Computed values

Compound, Symmetry, Theory, Result
rhombohedral Co2MnWO6, No. 146, r²SCAN+U, "unit cell volume (hexagonal axes, 30 atoms) 328.8 Å³"
Ta2Nb2AsBi3, Pmm2, HSEsol, cell volume (8 atoms) 166.1 Å³
rhombohedral SrTiCl6, No. 166, PET-MAD-S 1.6 (machine-learned potential), unit cell volume (hexagonal axes) 804.8 Å³; number of atoms in the cell 24
triclinic Sb4Se3Te3, No. 2, PBE+D3(BJ), unit cell volume 292.7 Å³; number of formula units Z 1
monoclinic Te2SeSO8, No. 8, MACE-MPA-0 (machine-learned potential), volume of the unit cell (Z = 2) 394.4 Å³; volume per atom 16.43 Å³
L10 PdAg, -, r2SCAN, volume of the conventional unit cell (2 atoms) 31.98 Å³
tetragonal RuPd3Al4, No. 123, r2SCAN, conventional cell volume 111.5 Å³; number of atoms in the cell 8
triclinic GaFeN8, No. 2, PBEsol, volume of the unit cell (Z = 1) 78.21 Å³
Mg2Zn3S5, Imm2, HSE06, volume of the conventional unit cell (20 atoms) 420.5 Å³
rock-salt CsF, -, PET-OMAD-S (machine-learned potential), volume of the unit cell 210.2 Å³; number of formula units Z 4
rhombohedral Ba2NF, No. 166, PET-OMAD-S (machine-learned potential), unit cell volume (hexagonal axes) 270.2 Å³; number of formula units Z 3
Ta2NbGe2, P4/mbm, PBEsol, cell volume V (Z = 2) 163.2 Å³; volume per atom 16.32 Å³
orthorhombic Rh6Zn5Ga, No. 65, r2SCAN, unit cell volume 319.4 Å³; number of atoms in the cell 24
monoclinic HfSi3O8, No. 5, CHGNet 0.3.0+D3(BJ) (machine-learned potential), unit cell volume (Z = 2) 396.0 Å³; volume per atom 16.50 Å³
triclinic Zn2HgSe3, No. 1, HSE06, unit cell volume (Z = 2) 272.6 Å³
La2Ir4GaSn3, P-4m2, r2SCAN, cell volume V 212.5 Å³; number of atoms in the cell 10